Computed values

1. YCrCl6 (#5): r²SCAN+U+rVV10 hole mass within layers 5.6 m_e, hole density of states mass 3.7 m_e, effective density of valence states at 300 K 1.8e+20 per cm³, distance to the next valence band of its spin 0.11 eV, distance to the valence top of the other spin 0.31 eV
2. BiCrI6 (C2): r²SCAN+U+rVV10 hole mass within layers 1.6 m_e, hole density of states mass 2.5 m_e, effective density of valence states at 300 K 9.7e+19 per cm³, distance to the next valence band of its spin 0.06 eV, distance to the valence top of the other spin 0.08 eV
3. Pb2Mn3O8 (#12): r²SCAN+U+rVV10 hole mass within layers 2.9 m_e, hole density of states mass 2.2 m_e, effective density of valence states at 300 K 8.3e+19 per cm³, distance to the next valence band of its spin 0.31 eV, distance to the valence top of the other spin 0.02 eV